According to r²SCAN+rVV10, aluminum(111)/1L-GaS has a rigid work of separation of 0.293 J m⁻², a vertical distance between the monolayer and the surface of 3.45 Å, a contact work function of 4.14 eV and a vacuum-level shift ΔE_vac upon sheet adsorption of 0.0387 eV.
According to r²SCAN+rVV10, tantalum nitride (110)/1L-PdSe2 (remark: the sheet didn't stay whole) has a rigid work of separation of 4.827 J m⁻², a vertical distance between the monolayer and the surface of 2.355 Å, a contact work function of 4.425 eV and a vacuum-level shift ΔE_vac upon sheet adsorption of 0.800 eV.
At the r²SCAN+rVV10 level, Ti2CCl2/1L-WSi2N4 shows a rigid work of separation of 0.286 J m⁻², a vertical distance between the monolayer and the surface of 3.291 Å, a contact work function of 4.868 eV and a vacuum-level shift ΔE_vac upon sheet adsorption of -0.017 eV.
According to r²SCAN+rVV10, osmium(0001)/1L-GeSe (remark: the sheet didn't stay whole) has a rigid work of separation of 2.15 J m⁻², a vertical distance between the monolayer and the surface of 2.42 Å, a contact work function of 5.45 eV and a vacuum-level shift ΔE_vac upon sheet adsorption of -1.25 eV.
According to r²SCAN+rVV10, titanium disulfide/1L-GaTe has a rigid work of separation of 0.248 J m⁻², a vertical distance between the monolayer and the surface of 3.46 Å, a contact work function of 5.93 eV and a vacuum-level shift ΔE_vac upon sheet adsorption of -0.669 eV.
At the r²SCAN+rVV10 level, niobium(100)/1L-WSSe (Se side down) shows a rigid work of separation of 1.366 J m⁻², a vertical distance between the monolayer and the surface of 2.384 Å, a contact work function of 3.634 eV and a vacuum-level shift ΔE_vac upon sheet adsorption of 1.052 eV.
According to r²SCAN+rVV10, platinum(110)/1L-MoSSe (S side down) has a rigid work of separation of 1.669 J m⁻², a vertical distance between the monolayer and the surface of 2.159 Å, a contact work function of 5.408 eV and a vacuum-level shift ΔE_vac upon sheet adsorption of -1.008 eV.
At the r²SCAN+rVV10 level, rhodium(100)/1L-WSe2 shows a rigid work of separation of 1.32 J m⁻², a vertical distance between the monolayer and the surface of 2.35 Å, a contact work function of 5.20 eV and a vacuum-level shift ΔE_vac upon sheet adsorption of -0.802 eV.